First-principles data

crystal, space group, theory, remark, result
tetragonal CsCeO₂, "P4/mmm, no. 123", DFT (r2SCAN), "doubtful: the run may have ended in a false, metastable or unconverged electronic or spin state", total spin moment 0.27 μB/formula unit
Ce3Pd3Bi4, I-43d, rVV10, -, magnetic moment 0.00 μB per formula unit
monoclinic VCdBr₄, "C2/m, no. 12", DFT (LDA), other calculations of this phase find no net moment, net moment 3.0 μB per formula unit
monoclinic K₃Cr₂P₃S₁₂, "P2₁/c, no. 14", HSEsol, it relaxed far from the starting structure; in its own antiferromagnetic order, total magnetic moment per formula unit 0.00 μB
orthorhombic PtCo₄Ni₃, "Pmm2, no. 25", DFT-PBEsol, another spin order may be lower, net moment 9.07 μB per formula unit
cubic Ba₃Sc₂Si₃Te₁₂, "Ia3̄d, no. 230", r2SCAN+rVV10, -, net moment 0.00 μB per formula unit
C14 FeBe₂, "P6₃/mmc, no. 194", DFT (r2SCAN), -, magnetic moment per formula unit 2.12 μB
monoclinic MnCu₇, "C2/m, no. 12", DFT (r2SCAN), -, net moment 0.00 μB/formula unit
monoclinic Mg₂IrO₄, "C2/m, no. 12", DFT (r2SCAN), -, total magnetic moment 0.00 μB/formula unit
orthorhombic nickelous sulfate (NiSO₄), "Cmcm, no. 63", PBE+D3, D3 may have made this false; in its own antiferromagnetic order, total spin moment per formula unit 0.00 μB
monoclinic Zr₂O₃Te, "P2₁/c, no. 14", r2SCAN+rVV10, -, total magnetic moment 0.00 μB per formula unit
monoclinic Hf₈C₃N₄, "C2/m, no. 12", DFT (r2SCAN), -, magnetic moment 0.00 μB per formula unit
elpasolite-type Cs₂AgInF₆, -, DFT (r2SCAN), -, total spin moment per formula unit 0.00 μB
L12 MnZn₃, -, DFT (LDA), not the ground state, magnetic moment per formula unit 1.67 μB
trigonal NbRu₂Co₃, "P3m1, no. 156", DFT-PBEsol, another spin order may be lower, total magnetic moment 3.09 μB per formula unit
orthorhombic Na₂PdCrF₇, "Imma, no. 74", DFT-PBEsol, "doubtful: a missing or small moment may come from starting with too little spin, or none; another spin order may be lower", net moment per formula unit 1.00 μB